Computed values

orthorhombic ZnDyCsTe₃ [Cmcm, #63] / r2SCAN / volume of the unit cell (Z = 4) 881.3 Å³
orthorhombic TaV [Cmmm, #65] / r2SCAN+D3(BJ)-ATM / volume of the unit cell (Z = 2) 62.70 Å³
InGaPSb [R3m] / PBE / volume of the unit cell (hexagonal axes) 337.6 Å³ / number of formula units Z 3
orthorhombic NbZrTe₂I₂ [Imm2, #44] / r2SCAN+rVV10 / volume of the unit cell 742.8 Å³ / number of atoms in the cell 24